Computed values

Compound & Symmetry & Case & Functional & Frequency below which heat is carried (50%) [cm-1] & Frequency below which heat is carried (90%) [cm-1] \\
\hline
barium hexaselenohypodiphosphate & P2$_1$/c & at 300 K & r2SCAN+rVV10 & 23 & 67 \\
Fe2O3 & Ia-3 & at 300 K & r2SCAN+U & 72 & 168 \\